DFT results

Q: What does a learned potential give for a-Si0.92Ti0.08O1.31N0.46?
A: The mass per unit volume is 2.551 g/cm^3, the total atom concentration is 74.557 atoms/nm³ and the mean cationic coordination number is 4.050.

Task: estimate the r2SCAN result for hexagonal Al2GaLa2Sn (space group P-6m2, hexagonal).
Answer: theoretical density 5.591 g/cm^3, nearest-neighbor distance averaged over all atoms 2.842 angstrom, lattice parameter along the a axis 4.462 angstrom, c-axis lattice parameter 8.961 angstrom and mean bond length between the Sn site and its 3 nearest neighbours 2.576 angstrom

Q: What does r2SCAN+rVV10 give for triclinic Au2CMoO6 (space group P-1, triclinic)?
A: The theoretical density is 7.18 g/cm^3, the ΔE vs. competing phases is 101 meV per atom and the cohesive energy is 5.02 eV/atom.

Task: estimate the r2SCAN+rVV10 result for monoclinic Cd4F4H6MgO8Pb (space group Pm, monoclinic).
Answer: theoretical density 5.76 g/cm^3, ΔE vs. competing phases 9 meV per atom and cohesive energy 3.79 eV/atom

Task: estimate the PBEsol result for trigonal CoCuNaSeTe (space group P3m1, trigonal).
Answer: theoretical density 5.759 g/cm^3, nearest-neighbor distance averaged over all atoms 2.561 angstrom, lattice parameter along the a axis 3.926 angstrom, c-axis lattice parameter 22.81 angstrom and mean first-shell distance ⟨R⟩ for the Co site 2.547 angstrom

Task: estimate the r2SCAN+rVV10 result for monoclinic MgNiPtS4Zn (space group Pc, monoclinic).
Answer: theoretical density 5.60 g/cm^3, ΔE vs. competing phases 195 meV per atom and cohesive energy 4.08 eV/atom

Task: estimate the r2SCAN result for tetragonal AuFeNNi2 (space group P4/mmm, tetragonal).
Answer: theoretical density 11.3 g/cm^3

Experiment gives B2O3 (amorphous) a density of 1.81 g/cm³ (298 K). Experiment gives B2O3 (phase not stated) a cohesive energy of 3145.7 kJ/mol (298.15 K, enthalpy of atomisation at 298 K).
Task: estimate the r2SCAN result for rhombohedral B2O3 (boron oxide) (space group R-3c, rhombohedral).
Answer: theoretical density 2.27 g/cm^3, ΔE vs. competing phases 38 meV per atom and cohesive energy 6.69 eV/atom